First-principles data

- CsNdGeI6 (P312): r2SCAN+rVV10 in-plane (ab) hole effective mass 3.6 m_e, effective mass of holes in the c direction 5.9 m_e
- WO3 (P-421m): r2SCAN+SOC a-axis Seebeck coefficient α$_{a}$ (undoped, T = 900 K) -599 μV K⁻¹, intrinsic c-axis thermopower at 900 K 870 μV K⁻¹
- melt-quenched amorphous Zr$_{0.9}$Al$_{0.1}$O$_{1.95}$: r2SCAN+rVV10 (remark: a learned potential made the glass) c$_{v}$ (harmonic, 100 K) 0.178 J/(g K), c$_{v}$ (harmonic, 150 K) 0.284 J/(g K), c$_{v}$ (harmonic, 200 K) 0.368 J/(g K), c$_{v}$ (harmonic, 250 K) 0.430 J/(g K), c$_{v}$ (harmonic, 300 K) 0.475 J/(g K), c$_{v}$ (harmonic, 400 K) 0.532 J/(g K)
- Cs12O3Cl5 (P-62m): r2SCAN+rVV10 Cs–O nearest-neighbor distance 2.74 Å, Cs–Cl nearest-neighbor distance 3.42 Å
- CoMoRu$_{2}$ (P4/mmm, No. 123): hybrid DFT (HSE06) D(E) averaged from about 0.2 eV below to about 0.2 eV above E$_{F}$ 0.532 states/eV per atom, ⟨v$_{F}$⟩ 5.585 10⁵ m/s
- Ca$_{3}$Ga$_{3}$Si$_{2}$ (Cmcm, No. 63): DFT (r2SCAN) ħω_p (intraband, unscreened) 2.84 eV, lowest bare plasma energy over all polarisations 1.49 eV, lowest plasmon energy 13.13 eV, solar absorptivity of the opaque material 52 %, T$_{vis}$ of a 10 nm film 27 %, hyperbolic bandwidth 0.37 eV
- AuCsO (I4/mmm, No. 139): DFT-PBEsol elastic stiffness constant C$_{44}$ 5.46 GPa, VRH Poisson's ratio 0.333, longitudinal wave velocity of the polycrystalline aggregate 2.316 km s⁻¹, speed of sound (shear waves, polycrystal) 1.160 km s⁻¹, Debye temperature from elastic wave velocities 130.7 K
- CLaMn$_{2}$Si$_{2}$Y (Cm, No. 8): DFT (r2SCAN) calculated band gap E$_{g}$ 0.00 eV
- CsO$_{8}$ScSe$_{2}$ (P$\bar{3}$m1, No. 164): DFT-PBEsol median energy of optical transitions 9.203 eV
- amorphous Al45Si25Ge19La11 oxide: r2SCAN+rVV10 (remark: a learned potential made the glass) c$_{v}$ (harmonic, 500 K) 0.744 J/(g K), c$_{v}$ (harmonic, 600 K) 0.782 J/(g K)
- Mg$_{2}$PdPt$_{9}$ (P4/mmm, No. 123): DFT (r2SCAN) mean Bader atomic volume of magnesium 4.9 Å3, mean Bader atomic volume of palladium 13.6 Å3, mean Bader atomic volume of platinum 17.6 Å3
- CuScSnTe$_{3}$ (P2$_{1}$/m, No. 11): r2SCAN+rVV10 shifted to the HSE06 gap calculated absorption onset relative to the band gap 0.74 eV, direct absorption edge (α = 10 μm⁻¹) 1.94 eV, direct contribution to the absorption coefficient at 589 nm 41 per μm, ideal solar cell efficiency for a 0.5 μm thick absorber with direct absorption only 15.3 %
- C$_{2}$CsO$_{6}$Pr (P$\bar{1}$, No. 2): DFT (r2SCAN) (remark: 4f levels left out) distance to the convex hull 0.0 meV/atom, density 4.34 g cm⁻³
- Tl2PbZnF6 (R-3): DFT (r2SCAN) valence-band separation E$_{v1}$ − E$_{v2}$ 0.67 eV
- F$_{3}$O$_{2}$Pt$_{2}$ (C2/c, No. 15): DFT (r2SCAN) magnetic moment 0.00 μB/atom
- TiRhCuIn (F-43m): DFT (r2SCAN) ΔH$_{f}$ -0.43 eV per atom
- AuGa$_{3}$Ti$_{2}$ (Imm2, No. 44): DFT (r2SCAN) imaginary part of the interband dielectric function at 0.5 eV 62, imaginary part of the interband dielectric function at 0.75 eV 51, imaginary part of the interband dielectric function at 1 eV 39, imaginary part of the interband dielectric function at 1.25 eV 30, imaginary part of the interband dielectric function at 1.5 eV 23, imaginary part of the interband dielectric function at 2 eV 18
- HoRbGeS3 (P21/m): r2SCAN+rVV10 m$_{h}$* (∥ b) 0.41 m_e, effective mass of holes in the [101] direction 1.7 m_e
- B$_{4}$Pt$_{6}$Sr (P$\bar{3}$m1, No. 164): DFT (r2SCAN) (remark: metallic, and in good metals electrons carry most of the heat) bulk modulus divided by modulus of rigidity 6.06, longitudinal sound velocity 4.20 km s⁻¹, shear sound velocity 1.54 km s⁻¹, average sound velocity 1.75 km s⁻¹, Debye temperature (Θ$_{D}$) 208 K, minimum lattice thermal conductivity κ$_{min}$ 0.65 W/m-K
- CdNaSb (Pnma, No. 62), (001) surface, Na-terminated, with Sb beneath: r2SCAN+rVV10 isotropic surface stress f (tensile positive) 0.2 N/m
- AlSbTeZn (R3m, No. 160): DFT (r2SCAN) magnetic moment 0.00 μB/atom
- AgMgCr4Se8 (F-43m): DFT (r2SCAN) phonon free energy at 50 K 31 meV/atom, phonon free energy at 100 K 27 meV/atom, phonon free energy at 200 K 8 meV/atom, phonon free energy at 298 K -22 meV/atom, phonon free energy at 600 K -156 meV/atom, phonon free energy at 1000 K -393 meV/atom
- monoclinic HfO$_{2}$ (P2$_{1}$/c, No. 14), complex of lutetium substituting for hafnium and carbon substituting for oxygen: DFT (r2SCAN) (remark: the host may rearrange around C_O–Lu_Hf(+5); C_O–Lu_Hf(+5) may not be converged) metastable (4+/5+) level relative to the valence band maximum 2.03 eV
- α-O$_{8}$P$_{2}$Zn$_{3}$ (C2/c, No. 15): DFT (r2SCAN) phonon free energy at 50 K 85 meV/atom, phonon free energy at 100 K 83 meV/atom, phonon free energy at 200 K 74 meV/atom, phonon free energy at 298 K 57 meV/atom, phonon free energy at 600 K -25 meV/atom, phonon free energy at 1000 K -186 meV/atom